monoclinic BaPdSi (#14) | r²SCAN | bulk resistivity times mean free path along the axis where the product is largest: 60.1 ×10⁻¹⁶ Ω m²
1T-TiSe2 (P-3m1) | r2SCAN+rVV10 | bulk resistivity times mean free path along the axis where the product is largest: 270 ×10⁻¹⁶ Ω m²
Sr2PdSn6 (Amm2) | r²SCAN | bulk resistivity times mean free path along the axis where the product is largest: 96.3 ×10⁻¹⁶ Ω m²
Zr2NiGa8 (P4/mmm) | r²SCAN | bulk resistivity times mean free path along the axis where the product is largest: 27.9 ×10⁻¹⁶ Ω m²